Task: estimate the r2SCAN+rVV10 result for zinc-blende BN(110)/orthorhombic Gd<sub>3</sub>NbO<sub>7</sub>(010).
Answer: W<sub>sep</sub> 1.37 J m-2, shortest nearest-neighbour distance across the interface 1.40 Å and interfacial dipole energy 0.55 eV